First-principles data

At the GAM level, Nb₂VMo(110) surface (space group Fm-3m, #225) (6.7 Å thick film) shows a calculated bandgap energy of 0.00 eV.
At the r²SCAN level, the (0001) surface of LaIr3Si7 (space group R-3c) (ending in half a plane of La over 3 Si) shows an azimuthally averaged tensile surface stress of 2.2 N/m.
At the r²SCAN level, Ta5Ru6Zn (space group Cmmm) shows a V_zz(Zn) of 0.32 ×10²¹ V/m², a η of the EFG at Zn of 0.01, an absolute value of eQV_zz/h at the zinc nucleus of 0.954 MHz and a highest Zn NQR frequency of 0.286 MHz.
According to r²SCAN, Cu8Ge2Si (space group Immm) has a wavelength at the reflectance minimum of 570 nm and a reflectivity at the dip of 44 %.